{"formula": "Au2InSbSe4", "sg": "P1, #1", "xc": "r²SCAN+rVV10", "electron DOS mass mde [m0]": 0.48, "NC (300 K) [per cm³]": 8.3e+18, "energy separation to the next conduction band [eV]": 0.63, "hole effective mass mh* [m0]": 0.81, "hole DOS mass mdh [m0]": 1.4, "Nv at room temperature [per cm³]": 4e+19}
{"formula": "GeS", "sg": "Fddd", "xc": "DFT (r2SCAN)", "ΔE_hull [meV atom⁻¹]": 139, "cohesive energy [eV atom⁻¹]": 3.58, "calculated density [g/cc]": 4.04, "measured": "GeS (Pnma): cohesive energy = 715 kJ/mol (heats of formation); GeS (amorphous): density = 3.31 g/cm³ (freshly precipitated powder)"}